{"compound": "orthorhombic Ca₂BN₂H", "space_group": "Pnma", "method": "r2SCAN", "vibrational entropy (50 K) [J/(mol K)]": 4.8, "vibrational entropy (100 K) [J/(mol K)]": 22.8, "vibrational entropy (200 K) [J/(mol K)]": 64.2, "vibrational entropy (298 K) [J/(mol K)]": 99.6, "vibrational entropy (600 K) [J/(mol K)]": 179.4, "vibrational entropy (1000 K) [J/(mol K)]": 247.8}
{"compound": "hexagonal titanium iridium silicide TiIrSi", "space_group": "P-62m", "method": "PBEsol+DMFT", "electronic heat capacity coefficient γ [mJ/(mol K²)]": 6.255}
{"compound": "rhombohedral SrCa₃Rh₆Mg₂ intermetallic", "space_group": "R3m", "method": "PBEsol+DMFT", "electronic heat capacity coefficient γ [mJ/(mol K²)]": 17.09}
{"compound": "monoclinic nickel palladium antimonide NiPd₂Sb₄", "space_group": "C2/m", "method": "r2SCAN", "energy above hull [meV/atom]": 35, "cohesive energy [eV/atom]": 3.60, "states at Fermi level [per eV per atom]": 0.41, "unenhanced Sommerfeld coefficient [mJ/(mol K²)]": 6.72, "density [g/cm³]": 8.61, "formation energy with spin-orbit coupling [eV/atom]": -0.303}
{"compound": "beta-GaO(OH)", "method": "r2SCAN", "isochoric heat capacity (50 K) [J/(mol K)]": 4.8, "isochoric heat capacity (100 K) [J/(mol K)]": 18.4, "isochoric heat capacity (200 K) [J/(mol K)]": 43.2, "isochoric heat capacity (298 K) [J/(mol K)]": 57.6, "isochoric heat capacity (600 K) [J/(mol K)]": 78.0, "isochoric heat capacity (1000 K) [J/(mol K)]": 88.0}
{"compound": "orthorhombic rubidium silver vanadium selenide Rb₂AgVSe₄", "space_group": "Fddd", "method": "r²SCAN+rVV10", "vibrational entropy (50 K) [J/(mol K)]": 73.6, "vibrational entropy (100 K) [J/(mol K)]": 160.0, "vibrational entropy (200 K) [J/(mol K)]": 274.4, "vibrational entropy (298 K) [J/(mol K)]": 348.8, "vibrational entropy (600 K) [J/(mol K)]": 484.0, "vibrational entropy (1000 K) [J/(mol K)]": 585.6}
{"compound": "tetragonal lanthanum cobalt aluminum germanide La₂Co₄AlGe₃", "space_group": "P-4m2", "method": "r2SCAN", "energy above hull [meV/atom]": 131, "cohesive energy [eV/atom]": 4.63, "states at Fermi level [per eV per atom]": 0.66, "unenhanced Sommerfeld coefficient [mJ/(mol K²)]": 15.6, "density [g/cm³]": 7.29}
{"compound": "tetragonal TiRh₄Ga₃ intermetallic", "space_group": "P4/mmm", "method": "r2SCAN", "energy above hull [meV/atom]": 8, "cohesive energy [eV/atom]": 5.20, "states at Fermi level [per eV per atom]": 0.41, "unenhanced Sommerfeld coefficient [mJ/(mol K²)]": 7.68, "density [g/cm³]": 10.07}